## rhombohedral Pb2DySbO6 (R3, rhombohedral)
r²SCAN, at 0 K, by one route results
P_sp: 48.4 μC/cm²